{"formula": "Ca₅Y₃Mn₃Ti₅O₂₄", "sg": "P1, #1", "xc": "r2SCAN", "modulus of rigidity [GPa]": 80, "Young's modulus [GPa]": 208}
{"formula": "NiAlCrO₄", "sg": "P4₁, #76", "case": "calculated at 600 K", "xc": "r²SCAN+U", "frequency ω at which the normalized cumulative κL reaches 50% [cm^-1]": 93, "frequency ω at which the normalized cumulative κL reaches 90% [cm^-1]": 294}
{"formula": "BaCu₄SnP₂", "sg": "P4/mmm, #123", "xc": "r2SCAN", "magnitude of the Cu quadrupole coupling constant [MHz]": 26.7, "highest Cu NQR frequency [MHz]": 13.3, "EFG tensor eigenvalue Vzz for Sn [×10²¹ V/m²]": -4.25, "quadrupole asymmetry parameter for tin": 0.00, "EFG tensor eigenvalue Vzz for P [×10²¹ V/m²]": 2.42, "quadrupole asymmetry parameter for phosphorus": 0.00}
{"formula": "BaSrRu2O6", "sg": "I-42m", "case": "(100) surface, 5.6 Å film", "xc": "r2SCAN", "surface energy σ [J m⁻²]": 1.2}
{"formula": "In₂GaAl₃Sb₆", "sg": "C222, #21", "xc": "PET-MAD-S 1.6 (machine-learned potential)", "bulk modulus K [GPa]": 47}
{"formula": "α-Al₂O₃", "sg": "R3̄c, #167", "case": "H at an interstitial site neighboring a Si atom occupying an Al lattice site", "xc": "HSE06", "(2+/0) transition level above the valence band [eV]": 5.03, "(2+/0) transition level below the conduction band [eV]": 3.07, "(0/-) acceptor level above the valence band [eV]": 6.45, "(0/-) acceptor level below the conduction band [eV]": 1.65}
{"formula": "GaO", "sg": "Imm2, #44", "xc": "r2SCAN", "refractive index for light polarized along the a axis": 2.030, "refractive index for light polarized along the b axis": 2.150, "nc": 1.889}
{"formula": "Ca2VO4", "sg": "I-42d", "xc": "r²SCAN+U", "percent a-axis strain at 1% volumetric strain": 0.36, "percent c-axis strain at 1% volumetric strain": 0.28}
{"formula": "CsBrF₆", "sg": "R3̄, #148", "xc": "r2SCAN", "Fröhlich polaron constant α of conduction electrons": 13.0, "hole Fröhlich coupling constant": 15.6, "⟨ħω_LO⟩ [meV]": 31}
{"formula": "CrCo₂ZnN", "sg": "P4/mmm, #123", "xc": "r2SCAN", "N 2p electron count per atom (filled states)": 4.2, "N 2p-band center vs. EF (occupied states) [eV]": -7.15}
{"formula": "Ba₂Au₆InSi", "sg": "R3̄m, #166", "xc": "r2SCAN", "Bader partial charge averaged over Ba sites [e]": 1.40, "Bader partial charge averaged over Au sites [e]": -0.76, "Bader partial charge averaged over In sites [e]": 0.50, "Bader partial charge averaged over Si sites [e]": 1.26}
{"formula": "Hf3Zr3MnSb2", "sg": "P-62m", "xc": "r²SCAN + spin-orbit coupling", "orbital moment μL of Hf for spins parallel to the c axis [μ_B]": 0.000}